Computed values

According to rVV10, ordered AlTe₀.₇₅S₀.₂₅ (space group Cm) has a unit cell volume (16 atoms) of 477.0 Å³.

At the HSEsol level, LaTaO₄ (lanthanum orthotantalate) (space group C2/c) shows a unit cell volume of 321.6 Å³ and a number of formula units Z of 4.

At the r2SCAN level, TiCuGeSi (space group P4/nmm) shows a unit cell volume of 114.3 Å³ and a number of formula units Z of 2.

At the rVV10 level, Zr₃TiP₂S₄ (space group Pm) shows a unit cell volume of 205.7 Å³ and a number of formula units Z of 1.

According to PET-OMat-S (machine-learned potential), InVF₆ (space group Fm3̄m) has a unit cell volume of 538.9 Å³ and a number of atoms in the cell of 32.

According to PBE, AgTiGe (space group P6̄2m) has a unit cell volume of 153.4 Å³ and a number of atoms in the cell of 9.

At the r2SCAN level, Ba₄TiIr₂O₁₀ (space group Cmc2₁) shows a unit cell volume (68 atoms) of 1012 Å³.

According to vdW-DF2, TaCu₂Zn₃ (space group P4/mmm) has a unit cell volume (Z = 1) of 92.05 Å³.

According to r²SCAN+rVV10, Tl₅Mg₃Cl₁₂ (space group P6̄2m) has a unit cell volume of 517.2 Å³, a number of atoms in the cell of 20 and a volume per atom of 25.86 Å³.

At the PBEsol level, In₂GeSnO₇ (space group Cm) shows a unit cell volume of 304.0 Å³ and a number of atoms in the cell of 22.

According to PBEsol, W₂Co₃PtNi₂ (space group Pmm2) has a unit cell volume (Z = 1) of 96.12 Å³.

According to r2SCAN, CsOH·2H2O (space group Pca21) has a unit cell volume (Z = 8) of 805.0 Å³ and a volume per atom of 11.18 Å³.

At the PBEsol level, CsPbBr₃ (cesium lead tribromide) (space group Amm2) shows a unit cell volume (Z = 4) of 785.1 Å³.

According to r²SCAN+rVV10, CsIn₂C₄ (space group Pmma) has a unit cell volume of 313.9 Å³ and a number of formula units Z of 2.

According to r²SCAN+U, Ac2Al2VO7Br (space group P4bm) has a unit cell volume of 399.4 Å³, a number of formula units Z of 2 and a volume per atom of 15.36 Å³.

At the PBE level, NiCuSn2 (space group P-3m1) shows a unit cell volume (4 atoms) of 73.45 Å³.

At the optPBE-vdW level, MnGa₂ (space group P6/mmm) shows a unit cell volume (3 atoms) of 47.28 Å³.

At the PBEsol level, RuIr₃Ni₄Ge₄ (space group P3m1) shows a unit cell volume of 155.0 Å³ and a number of formula units Z of 1.

At the SG4 level, Os (space group P63/mmc) shows a unit cell volume of 27.76 Å³ and a number of atoms in the cell of 2.

At the SevenNet-l3i5 (machine-learned potential) level, WB₄ (tungsten tetraboride) (space group P6₃/mmc) shows a unit cell volume (Z = 2) of 84.77 Å³.

At the MACE-MPA-0 (machine-learned potential) level, In4NAsSb2 (space group R3m) shows a unit cell volume (hexagonal axes) of 697.2 Å³ and a number of formula units Z of 3.

At the PBEsol level, CdZnSiTe₄ (space group Ama2) shows a unit cell volume of 878.5 Å³, a number of formula units Z of 4 and a volume per atom of 31.37 Å³.

According to HISS+SOC, PdIn₂ (space group I4/mcm) has a unit cell volume of 244.9 Å³ and a number of atoms in the cell of 12.

At the PET-MAD-S 1.6 (machine-learned potential) level, Ti₂MoAl₂ (space group C2/m) shows a unit cell volume (Z = 2) of 158.5 Å³ and a volume per atom of 15.85 Å³.